Calculated properties

- Sr(NO3)2 [Pa-3], Er on Sr's site: r2SCAN with HSE06 band edges (remark: further charges may be stable; 4f levels left out) (+/0) charge transition level above the VBM 4.13 eV, (+/0) charge transition level below the CBM 1.75 eV, (0/-) charge transition level above the VBM 4.99 eV, (0/-) charge transition level below the CBM 0.89 eV
- natrotantite (Na$_2$O$_{11}$Ta$_4$), F substituting for O, Wyckoff position 36f (0.03, 0.28, 0.53): r2SCAN with HSE06 band edges (remark: further charges may be stable) (+/0) charge transition level above the VBM 4.62 eV, (+/0) charge transition level below the CBM 0.39 eV
- AgAsGa$_2$Se$_2$ [I$\bar{4}$m2, #119], Sr substituting for Ag: HSE (+/0) charge transition level above the VBM 0.90 eV, (+/0) charge transition level below the CBM 0.01 eV
- cubic BAs [F-43m], Si on As's site next to interstitial H: HSE (0/2-) charge transition level above the VBM 1.81 eV, (0/2-) charge transition level below the CBM 0.02 eV